Computed values

r2SCAN run on MgZrPtCu [F-43m, #216] finished: 450 nm reflectance = 43 %, 550 nm reflectance = 45 %, 633 nm reflectance = 43 %, 650 nm reflectance = 41 %
r2SCAN run on Ba2Mg15Al2 [R-3m, #166] finished: 450 nm reflectance = 79 %, 550 nm reflectance = 78 %, 633 nm reflectance = 78 %, 650 nm reflectance = 78 %
r2SCAN run on Pt7SnP2 [I4/mmm, #139] finished: 450 nm reflectance = 51 %, 550 nm reflectance = 55 %, 633 nm reflectance = 59 %, 650 nm reflectance = 60 %
r2SCAN run on NpOs2Si2 [I4/mmm] finished: 450 nm reflectance = 41 %, 550 nm reflectance = 43 %, 633 nm reflectance = 44 %, 650 nm reflectance = 44 %
r2SCAN run on LaPtCuIn2 [P4/nmm, #129] finished: 450 nm reflectance = 37 %, 550 nm reflectance = 57 %, 633 nm reflectance = 58 %, 650 nm reflectance = 59 %
r2SCAN run on HfAu6In [C2/m, #12] finished: 450 nm reflectance = 59 %, 550 nm reflectance = 65 %, 633 nm reflectance = 68 %, 650 nm reflectance = 69 %
r2SCAN run on Ni6AsP [Amm2] finished: 450 nm reflectance = 46 %, 550 nm reflectance = 50 %, 633 nm reflectance = 54 %, 650 nm reflectance = 54 %
r2SCAN run on Ca7Al10 [R-3m] finished: 450 nm reflectance = 54 %, 550 nm reflectance = 56 %, 633 nm reflectance = 56 %, 650 nm reflectance = 57 %
r2SCAN run on filled skutterudite YbFe4P12 finished: 450 nm reflectance = 47 %, 550 nm reflectance = 46 %, 633 nm reflectance = 43 %, 650 nm reflectance = 43 %
r2SCAN run on La2Ga3Al3 [P-6m2] finished: 450 nm reflectance = 59 %, 550 nm reflectance = 63 %, 633 nm reflectance = 66 %, 650 nm reflectance = 66 %
r²SCAN+rVV10 run on Ca3La3YS8 [R-3m, #166] finished: 450 nm reflectance = 13 %, 550 nm reflectance = 10 %, 633 nm reflectance = 11 %, 650 nm reflectance = 10 %
r²SCAN+rVV10 run on In3BiSe [P21/m] finished: 450 nm reflectance = 55 %, 550 nm reflectance = 53 %, 633 nm reflectance = 53 %, 650 nm reflectance = 53 %